Compound; Space group; Case; Method; Result
Ag3PdH; P4/mmm, tetragonal; -; G₀W₀@r2SCAN; "G0W0 electron lifetime at 2 eV 11.7 fs; single-shot GW inelastic MFP of excited electrons at 2 eV 12.8 nm; single-shot GW inelastic MFP of excited electrons at 5 eV 2.5 nm; G0W0 quasiparticle lifetime of holes 2 eV below the Fermi level 23.6 fs; inelastic scattering length of holes at 2 eV in the G0W0 approximation 5.0 nm"
Be4IrV; P63mc, hexagonal; start: r²SCAN; G₀W₀@r2SCAN; "G0W0 electron lifetime at 2 eV 2.21 fs; single-shot GW inelastic MFP of excited electrons at 2 eV 0.7 nm; G0W0 quasiparticle lifetime of holes 2 eV below the Fermi level 8.4 fs; inelastic scattering length of holes at 2 eV in the G0W0 approximation 1.9 nm; single-shot GW inelastic MFP of excited electrons at 5 eV 0.6 nm"
Ta2Ge; Pnma, orthorhombic; -; G₀W₀@r2SCAN; "G0W0 electron lifetime at 2 eV 11.3 fs; single-shot GW inelastic MFP of excited electrons at 2 eV 4.0 nm; single-shot GW inelastic MFP of excited electrons at 5 eV 0.7 nm; G0W0 quasiparticle lifetime of holes 2 eV below the Fermi level 12.7 fs; inelastic scattering length of holes at 2 eV in the G0W0 approximation 2.8 nm"
V2SiC; P63/mmc, hexagonal; -; G₀W₀@r2SCAN; "G0W0 electron lifetime at 2 eV 3.14 fs; single-shot GW inelastic MFP of excited electrons at 2 eV 0.9 nm; single-shot GW inelastic MFP of excited electrons at 5 eV 0.5 nm; G0W0 quasiparticle lifetime of holes 2 eV below the Fermi level 5.4 fs; inelastic scattering length of holes at 2 eV in the G0W0 approximation 2.5 nm"
Al2Ag5Mg; Fmm2, orthorhombic; -; G₀W₀@r2SCAN; "G0W0 electron lifetime at 2 eV 15.8 fs; single-shot GW inelastic MFP of excited electrons at 2 eV 15.0 nm; single-shot GW inelastic MFP of excited electrons at 5 eV 3.2 nm; G0W0 quasiparticle lifetime of holes 2 eV below the Fermi level 11.4 fs; inelastic scattering length of holes at 2 eV in the G0W0 approximation 9.2 nm"
Bi2Rh3La2; I213, cubic; -; G₀W₀@r2SCAN; "G0W0 electron lifetime at 2 eV 10.5 fs; single-shot GW inelastic MFP of excited electrons at 2 eV 1.6 nm; single-shot GW inelastic MFP of excited electrons at 5 eV 0.5 nm; G0W0 quasiparticle lifetime of holes 2 eV below the Fermi level 5.7 fs; inelastic scattering length of holes at 2 eV in the G0W0 approximation 0.51 nm"
SnIn4; R-3m, rhombohedral; start: r²SCAN; G₀W₀@r2SCAN; "G0W0 electron lifetime at 2 eV 11.0 fs; single-shot GW inelastic MFP of excited electrons at 2 eV 16.0 nm; G0W0 quasiparticle lifetime of holes 2 eV below the Fermi level 13.2 fs; inelastic scattering length of holes at 2 eV in the G0W0 approximation 16.0 nm; single-shot GW inelastic MFP of excited electrons at 5 eV 3.1 nm"
PbSn2As2; R-3m; -; G₀W₀@r2SCAN; "G0W0 electron lifetime at 2 eV 11.5 fs; single-shot GW inelastic MFP of excited electrons at 2 eV 15.5 nm; single-shot GW inelastic MFP of excited electrons at 5 eV 2.4 nm; G0W0 quasiparticle lifetime of holes 2 eV below the Fermi level 11.8 fs; inelastic scattering length of holes at 2 eV in the G0W0 approximation 8.9 nm"
Ti3WC4; R-3m; -; G₀W₀@r2SCAN; "G0W0 electron lifetime at 2 eV 9.7 fs; single-shot GW inelastic MFP of excited electrons at 2 eV 2.9 nm; single-shot GW inelastic MFP of excited electrons at 5 eV 1.2 nm; G0W0 quasiparticle lifetime of holes 2 eV below the Fermi level 16.3 fs; inelastic scattering length of holes at 2 eV in the G0W0 approximation 8.6 nm"
AuBe2; Fd-3m; -; G₀W₀@r2SCAN; "G0W0 electron lifetime at 2 eV 21.3 fs; single-shot GW inelastic MFP of excited electrons at 2 eV 20.6 nm; single-shot GW inelastic MFP of excited electrons at 5 eV 4.9 nm; G0W0 quasiparticle lifetime of holes 2 eV below the Fermi level 15.4 fs; inelastic scattering length of holes at 2 eV in the G0W0 approximation 11.8 nm"
Cu3Mg; Pm-3m, cubic; -; G₀W₀@r2SCAN; "G0W0 electron lifetime at 2 eV 11.0 fs; single-shot GW inelastic MFP of excited electrons at 2 eV 13.5 nm; single-shot GW inelastic MFP of excited electrons at 5 eV 2.9 nm; G0W0 quasiparticle lifetime of holes 2 eV below the Fermi level 22.8 fs; inelastic scattering length of holes at 2 eV in the G0W0 approximation 4.4 nm"
AlB2-type YSi2; -; -; G₀W₀@r2SCAN; "G0W0 electron lifetime at 2 eV 11.3 fs; single-shot GW inelastic MFP of excited electrons at 2 eV 9.3 nm; single-shot GW inelastic MFP of excited electrons at 5 eV 1.5 nm; G0W0 quasiparticle lifetime of holes 2 eV below the Fermi level 9.3 fs; inelastic scattering length of holes at 2 eV in the G0W0 approximation 5.7 nm"
L10 TiGa; P4/mmm; -; G₀W₀@r2SCAN; "G0W0 electron lifetime at 2 eV 4.2 fs; single-shot GW inelastic MFP of excited electrons at 2 eV 1.5 nm; single-shot GW inelastic MFP of excited electrons at 5 eV 0.84 nm; G0W0 quasiparticle lifetime of holes 2 eV below the Fermi level 5.3 fs; inelastic scattering length of holes at 2 eV in the G0W0 approximation 2.7 nm"
TaPbSe2; P-6m2, hexagonal; -; G₀W₀@r2SCAN; "G0W0 electron lifetime at 2 eV 7.9 fs; single-shot GW inelastic MFP of excited electrons at 2 eV 5.4 nm; single-shot GW inelastic MFP of excited electrons at 5 eV 0.8 nm; G0W0 quasiparticle lifetime of holes 2 eV below the Fermi level 9.1 fs; inelastic scattering length of holes at 2 eV in the G0W0 approximation 3.6 nm"
OsSc2Li; Fm-3m, cubic; -; G₀W₀@r2SCAN; "G0W0 electron lifetime at 2 eV 7.6 fs; single-shot GW inelastic MFP of excited electrons at 2 eV 1.9 nm; single-shot GW inelastic MFP of excited electrons at 5 eV 0.4 nm; G0W0 quasiparticle lifetime of holes 2 eV below the Fermi level 4.2 fs; inelastic scattering length of holes at 2 eV in the G0W0 approximation 0.9 nm"